DFT results

| formula | space group | method | remark | result |
|---|---|---|---|---|
| Li2LaS3 | P-3m1 | PET-OMat-S (machine-learned potential) | - | cell volume 125.8 Å³; number of formula units Z 1 |
| AuSe4Y5 | No. 87 | r2SCAN | - | volume of the conventional unit cell 490.6 Å³; number of formula units Z 2; volume per atom 24.53 Å³ |
| paraelectric LiNbO3 | - | PET-OMat-S (machine-learned potential) | - | unit-cell volume (hexagonal axes, Z = 6) 331.8 Å³ |
| InO3Sc | No. 33 | MACE-MPA-0 (machine-learned potential) | - | volume of the unit cell (Z = 4) 243.8 Å³ |
| AgNi2PdSi4 | No. 6 | PBEsol | - | cell volume V 109.5 Å³; number of formula units Z 1; volume per atom 13.69 Å³ |
| Rh2Mo3O12 | R-3 | r2SCAN | - | unit-cell volume (hexagonal axes) 1715 Å³; number of atoms in the cell 102 |
| C26H16O2 | No. 14 | rVV10 | doubtful: the cell isn't fully relaxed | unit cell volume (Z = 2) 844.2 Å³ |
| NaNbO3 | No. 15 | r2SCAN | - | cell volume 553.0 Å³; number of formula units Z 8 |
| MoNbS3 | No. 11 | PET-MAD-S 1.6 (machine-learned potential) | - | conventional cell volume (Z = 2) 174.2 Å³; volume per atom 17.42 Å³ |
| Hf2Li6N6Ti | No. 157 | r2SCAN | - | unit cell volume 143.8 Å³; number of formula units Z 1 |
| Mo3P | No. 223 | PET-MAD-S 1.6 (machine-learned potential) | - | unit cell volume (8 atoms) 114.1 Å³ |
| Sm5CuBi3 | Pnma | r2SCAN | - | unit-cell volume (36 atoms) 1068 Å³; volume per atom 29.68 Å³ |
| AlRhO3 | C2/m | r2SCAN | - | unit cell volume (20 atoms) 211.0 Å³ |
| AlRh | No. 156 | PBE | - | unit cell volume (4 atoms) 59.12 Å³ |
| CaMoO6SrV | No. 7 | r2SCAN | - | cell volume 234.4 Å³; number of formula units Z 2 |
| Co2PdV | No. 166 | r2SCAN | - | unit-cell volume (hexagonal axes, 36 atoms) 443.2 Å³ |